DFT results

Task: estimate the PET-OMAD-S (machine-learned potential) result for trigonal RuPt₂ (space group #164).
Answer: softest optical mode frequency at q = 0 (negative if unstable) 81.46 1/cm, orientation-averaged linear thermal expansion coefficient α_L(300 K) 8.393 ppm/°C, α_⊥c(300 K) 8.328 ppm/°C, CTE ∥ c at 300 K 8.523 ppm/°C, Gruneisen gamma at 300 K 2.589 and heat capacity C_p at 300 K 73.14 J/(mol K)